Calculated properties

When InAl3N2As2 (P3m1) is calculated with DFT (LDA), the DOS near EF (about ±0.2 eV) is 0.080 states/eV per atom, the Voigt–Reuss–Hill shear modulus is 41.39 GPa, the aggregate Young's modulus Y (VRH) is 109.4 GPa, the elastic tensor component C11 is 149.3 GPa, the elastic tensor component C12 is 76.97 GPa and the elastic tensor component C13 is 66.29 GPa.

We ran r²SCAN+rVV10 shifted to the HSE06 gap on orthorhombic RbBa2Cl5 (Immm) and found that its na(589 nm) is 1.67, its RI at 589 nm (along b) is 1.68 and its c-axis refractive index at 589 nm is 1.69.

When tetragonal Cu2MnTiS4 (I-42m) is calculated with r²SCAN and HSE06, the stiffness coefficient c11 is 97.9 GPa, the stiffness coefficient c12 is 71.2 GPa, the stiffness coefficient c13 is 68.1 GPa, the stiffness coefficient c33 is 97.8 GPa, the stiffness coefficient c44 is 24.6 GPa and the stiffness coefficient c66 is 30.7 GPa.

When orthorhombic Ni6FeCo5 (Immm) is calculated with MEAM (force field), the frequency of the lowest Γ-point optical mode (negative values denote imaginary frequencies) is -110.4 cm^-1.